{"compound": "O6 Sr2 Ta1 Zr1", "space_group": "No. 225", "method": "DFT (PBEsol)", "cell volume [Å³]": 540.7, "number of formula units Z": 4}